Computed values

SrGa2P2 [R-3m]
functional: r²SCAN + spin-orbit coupling
r2SCAN gap with the coupling: 0.30 eV

rhombohedral LiSc(CO<sub>3</sub>)<sub>2</sub> [R-3]
functional: r²SCAN + spin-orbit coupling
r2SCAN gap with the coupling: 4.56 eV